Computed values

Compound & Symmetry & Theory & Remark & E_f [eV per atom] & experimental value \\
\hline
Al12 Mg16 Ta1 & No. 217 & DFT-r2SCAN & - & 0.00 & - \\
tetragonal WSi2 & I4/mmm & optB88-vdW & - & -0.18 & formation enthalpy -22.2 kcal/mol (298 K) \\
Pr1 Rh1 S3 & No. 148 & DFT-r2SCAN & - & -1.27 & - \\
Al3 Ga1 S6 & No. 1 & DFT-r2SCAN & - & -1.16 & - \\
Br6 Ca1 K1 Tm1 & No. 163 & r2SCAN+rVV10 & - & -2.16 & - \\
Bi1 Ga1 O1 Sc4 & No. 63 & DFT-r2SCAN & - & -1.34 & - \\
Pd1 Pt3 V2 & No. 25 & SevenNet-0 (machine-learned potential) & - & -0.48 & - \\
Sr3Au8Al3 & C2/m & DFT-r2SCAN & - & -0.69 & - \\
O40 Sn1 Sr15 W8 & No. 1 & r2SCANh & - & -2.87 & - \\
Sr2Mg12Ag5 & R-3m & DFT-r2SCAN & - & -0.13 & - \\
Ga4 In1 Sb5 & No. 44 & r2SCAN+rVV10 & doubtful: it includes the strain energy of another functional's geometry & -0.20 & - \\
Ba3 Mo2 O9 Sr1 & No. 164 & r2SCAN+U & - & -2.74 & - \\
O11 Te3 Th2 & No. 14 & DFT-r2SCAN & - & -2.24 & - \\
Al8 Au1 Y2 & No. 123 & DFT-r2SCAN & - & -0.39 & - \\
Hg3Sb2As4 & C2/c & r2SCAN+rVV10 & - & 0.04 & - \\
Ba1 Cl8 Ga2 & No. 13 & r2SCAN+rVV10 & - & -1.86 & - \\
Ga3 Mo4 S1 Se10 & No. 150 & r2SCAN+rVV10 & - & -0.74 & - \\
Br2 Ti1 & No. 164 & DFT-r2SCAN & - & -1.38 & formation enthalpy -95 kcal/mol, or -1.37 eV/atom (298 K) \\
FeCo3Cd4 & P4/mmm & WC & doubtful: it includes the strain energy of another functional's geometry & 0.37 & - \\
La3 Ru1 Si1 & No. 221 & DFT-r2SCAN & - & -0.28 & - \\
Ba1 Tb2 Te4 & No. 62 & r2SCAN+rVV10 & - & -1.85 & - \\
SrZnGaSi5As2 & P-3m1 & DFT-r2SCAN & - & -0.36 & - \\
O4 V1 Y1 & No. 141 & revTPSS & doubtful: it includes the strain energy of another functional's geometry & -2.97 & - \\
Ag1 Hf2 Ti1 & No. 123 & DFT-r2SCAN & - & -0.02 & - \\